DFT results

BiMg₂O₄ in Fd3̄m, cubic was studied in HSE06, harmonic, at constant volume, where its lattice heat capacity at 298 K from HSE06 harmonic phonons equals 138.6 J/(mol K). CuAu-ordered Ga₀.₅Al₀.₅N was studied in harmonic phonons in HSE06 (as a correction to r2SCAN's), where its lattice heat capacity at 298 K from HSE06 harmonic phonons equals 32.2 J/(mol K), its upper edge divided by lower edge of the lowest-frequency gap in the HSE06 phonon spectrum (set to 1 without a gap) equals 1.15, its highest Γ-point phonon frequency without LO-TO splitting (HSE06) equals 716 cm^-1, its wavenumber of the largest imaginary mode at the HSE06 level (written as negative, 0 if absent) equals 0 cm^-1, its wavenumber of the lowest-lying q = 0 optical phonon at the HSE06 level (negative for an unstable mode) equals 266 cm^-1 and its average vibrational frequency calculated with the HSE06 hybrid functional equals 479 cm^-1.